| formula | functional | result |
|---|---|---|
| film of Li(100) on TaP(001) | r²SCAN+rVV10 | shortest distance across the interface 2.44 Å; work function of Li minus that of TaP -1.53 eV |
| film of Ni(110) on CaB2O4(001) | r²SCAN+rVV10 | shortest distance across the interface 1.97 Å; interface dipole 1.13 eV |